Calculated properties

Compound	Symmetry	System	Method	Remark	Result	experiment
Ag1 Cu2 P1 Se4	I4̄2m	-	r²SCAN, harmonic, at constant volume	-	r²SCAN-calculated harmonic lattice heat capacity Cv at 298 K 188.0 J/(mol K)	-
Al4 Ca2 Ir1 Pt3	P4̄m2	-	r²SCAN	-	E_hull 10 meV atom⁻¹; E_coh 5.33 eV per atom; DOS at the Fermi level 0.35 per eV per atom; bare linear specific-heat coefficient γb 8.2 mJ/(mol K²); calculated density 8.71 g/cc; SOC-corrected formation energy -1.042 eV per atom	-
Co2 Hf1 Pt2 Zn2 Zr1	P4̄m2	lattice parameters set to HfZrCo₂Ni₂Zn₂ values	PBEsol+DMFT	-	Sommerfeld constant 21.592 mJ/(mol K²)	-
CuAl2-type Zr₂Ni	-	-	r²SCAN	-	Cv(50 K) 24.0 J/(mol K); Cv(100 K) 52.8 J/(mol K); Cv(200 K) 68.1 J/(mol K); Cv(298 K) 71.7 J/(mol K); Cv(600 K) 74.1 J/(mol K); Cv(1000 K) 74.4 J/(mol K)	-
As1 Ge1 V6	Pm3̄	-	r²SCAN	-	E_hull 0.0 meV atom⁻¹; E_coh 4.81 eV per atom; DOS at the Fermi level 0.98 per eV per atom; bare linear specific-heat coefficient γb 18.56 mJ/(mol K²); calculated density 7.15 g/cc	-
Al1 Ca2 Ga1 O5	Ima2	-	r²SCAN	-	Cv(50 K) 17.1 J/(mol K); Cv(100 K) 61.2 J/(mol K); Cv(200 K) 132.3 J/(mol K); Cv(298 K) 169.2 J/(mol K); Cv(600 K) 207.9 J/(mol K); Cv(1000 K) 217.8 J/(mol K)	-
Cu1 In1 Ni1 Pt1	F4̄3m	-	r²SCAN	-	E_hull 119 meV atom⁻¹; E_coh 4.35 eV per atom; DOS at the Fermi level 0.45 per eV per atom; bare linear specific-heat coefficient γb 4.20 mJ/(mol K²); calculated density 12.67 g/cc; SOC-corrected formation energy -0.183 eV per atom	-
NiSb2	Pnnm	-	r²SCAN	-	S_vib(50 K) 11.7 J/(mol K); S_vib(100 K) 37.8 J/(mol K); S_vib(200 K) 79.8 J/(mol K); S_vib(298 K) 107.4 J/(mol K); S_vib(600 K) 158.4 J/(mol K); S_vib(1000 K) 196.5 J/(mol K)	-
N6 Ti3 W1	Cmc2₁	-	r²SCAN, harmonic, at constant volume	-	r²SCAN-calculated harmonic lattice heat capacity Cv at 298 K 176 J/(mol K)	-
amorphous Ti43Nb36Ta21 oxide	-	-	r²SCAN+rVV10	a learned potential made the glass	vibrational entropy (300 K) 2.24 k_B per atom; phonon zero-point energy 73.0 meV atom⁻¹	-
Al3 Co1 O6	R32	-	r²SCAN, quasi-harmonic to first order, at constant pressure, with the electrons' part, if any	-	heat capacity at constant pressure at 300 K (r2SCAN) 162 J/(mol K)	-
F4 Ge1 Zn1	P1̄	-	r²SCAN+rVV10	-	S_vib(50 K) 18.0 J/(mol K); S_vib(100 K) 53.4 J/(mol K); S_vib(200 K) 117.6 J/(mol K); S_vib(298 K) 166.8 J/(mol K); S_vib(600 K) 263.4 J/(mol K); S_vib(1000 K) 337.8 J/(mol K)	-
Cd1 In1 S4 Sn1	Imma	-	r²SCAN	-	E_hull 74 meV atom⁻¹; E_coh 3.27 eV per atom; DOS at the Fermi level 0.35 per eV per atom; bare linear specific-heat coefficient γb 5.81 mJ/(mol K²); calculated density 4.70 g/cc; SOC-corrected formation energy -0.620 eV per atom	-
Hg4TeS3	Pmn21	-	r²SCAN+rVV10	-	S_vib(50 K) 114.4 J/(mol K); S_vib(100 K) 197.6 J/(mol K); S_vib(200 K) 311.2 J/(mol K); S_vib(298 K) 384.8 J/(mol K); S_vib(600 K) 520.8 J/(mol K); S_vib(1000 K) 622.4 J/(mol K)	-
O3 Rh1 Y1	Pnma	-	r²SCAN, harmonic, at constant volume	-	r²SCAN-calculated harmonic lattice heat capacity Cv at 298 K 96.0 J/(mol K)	-
La6 N2 S1 Se3	C2/m	-	r²SCAN	-	E_hull 34 meV atom⁻¹; E_coh 5.66 eV per atom; DOS at the Fermi level 0.41 per eV per atom; bare linear specific-heat coefficient γb 11.6 mJ/(mol K²); calculated density 6.41 g/cc	-
Cu1 O6 Pd1 Te1	C2/c	-	r²SCAN	-	S_vib(50 K) 9.0 J/(mol K); S_vib(100 K) 36.0 J/(mol K); S_vib(200 K) 98.1 J/(mol K); S_vib(298 K) 155.7 J/(mol K); S_vib(600 K) 287.1 J/(mol K); S_vib(1000 K) 395.1 J/(mol K)	-
As1 Si1 Ta1	P4/nmm	-	PBEsol	-	entropy (298.15 K) 78.96 J/(mol K)	-
PdIn2	Fm-3m	-	PBEsol	-	isotropically averaged linear thermal expansion coefficient (TEC) at 300 K 13.55 ppm/K; Grüneisen parameter at 300 K 1.961; Cp(300 K) 75.33 J/(mol K); entropy (298.15 K) 127.26 J/(mol K)	-
Fe2 N1 S3	C2/m	C2/m ordered phase, 0% dissimilar pairs	PBEsol+DMFT	-	Sommerfeld constant 28.302 mJ/(mol K²)	-
Ir1 Nb3 S8	C2/m	-	r²SCAN+rVV10	-	E_hull 101 meV atom⁻¹; E_coh 5.34 eV per atom; DOS at the Fermi level 0.26 per eV per atom; bare linear specific-heat coefficient γb 7.4 mJ/(mol K²); calculated density 5.23 g/cc; SOC-corrected formation energy -0.966 eV per atom	-
Al2 O3	P4/m	-	r²SCAN, harmonic, at constant volume	-	r²SCAN-calculated harmonic lattice heat capacity Cv at 298 K 80.0 J/(mol K)	Al2 O3 (alumina): heat capacity = 78 J/(mol K) (ceramic, 300 K)
Ir2 Ni3	I4/mmm	-	PBEsol+DMFT	-	Sommerfeld constant 21.620 mJ/(mol K²)	-
Al2 Ir2 Mg1 Ni1 Zr3	Amm2	-	PBEsol+DMFT	-	Sommerfeld constant 14.265 mJ/(mol K²)	-